When CaAu2AlSi (I-4m2) is calculated with DFT (r2SCAN), the electron occupation of the 5d subshell per gold atom is 9.6, the centre of gravity of the occupied Au 5d states with respect to the Fermi energy is -5.63 eV, the electron occupation of the 3p subshell per aluminum atom is 2.4, the centre of gravity of the occupied Al 3p states with respect to the Fermi energy is -4.00 eV, the electron occupation of the 3p subshell per silicon atom is 3.2 and the centre of gravity of the occupied Si 3p states with respect to the Fermi energy is -3.80 eV.